Simulation summary

crystal, symmetry, system, method, result
dysprosium oxysulfide (Dy2O2S), "P-3m1, #164", "neutral sulfur monovacancy, sulfur-rich environment", r²SCAN, defect formation energy without geometry optimisation 5.17 eV; change in the non-4f part of the net moment 0.0 μ_B
InMgY, "P-62m, #189", "neutral indium monovacancy, 1a position, fractional coordinates 0, 0, 0, indium-rich environment", r²SCAN, defect formation energy without geometry optimisation 2.59 eV